First-principles data

1. cubic InIrLi2 in #216: PBEsol with spin–orbit coupling phonon energy below which half of the resistivity at 77 K lies 6.5 meV
2. hexagonal Ni4HoB in #191: r²SCAN phonon energy below which half of the resistivity at 77 K lies 14 meV
3. hexagonal Ag2RhCa6 in #189: r²SCAN phonon energy below which half of the resistivity at 77 K lies 7.9 meV
4. TiZnGaAl in Pmmm: r²SCAN phonon energy below which half of the resistivity at 77 K lies 20 meV
5. hexagonal Al2PtHf6 in #189: PBEsol with spin–orbit coupling phonon energy below which half of the resistivity at 77 K lies 5.9 meV
6. hexagonal InCuY in #189: r²SCAN phonon energy below which half of the resistivity at 77 K lies 11 meV
7. δ-Ni3Nb: r²SCAN phonon energy below which half of the resistivity at 77 K lies 19 meV
8. hexagonal Sn3Zr5N in #193: r²SCAN phonon energy below which half of the resistivity at 77 K lies 12 meV
9. orthorhombic AlCu4Ca in #65: r²SCAN phonon energy below which half of the resistivity at 77 K lies 14 meV
10. orthorhombic In2NiDy in #63: r²SCAN phonon energy below which half of the resistivity at 77 K lies 10 meV
11. tetragonal Au2Mg2Ba in #139: PBEsol with spin–orbit coupling phonon energy below which half of the resistivity at 77 K lies 7.5 meV
12. rhombohedral Pt2Te3 in #166: r²SCAN phonon energy below which half of the resistivity at 77 K lies 9.6 meV
13. orthorhombic Al11Zr4Ge in #47: r²SCAN phonon energy below which half of the resistivity at 77 K lies 19 meV
14. rock-salt thorium monoarsenide: r²SCAN phonon energy below which half of the resistivity at 77 K lies 11 meV
15. orthorhombic ZnTi3O in #63: r²SCAN phonon energy below which half of the resistivity at 77 K lies 19 meV
16. tetragonal Ga4La3Cl in #140: r²SCAN phonon energy below which half of the resistivity at 77 K lies 13 meV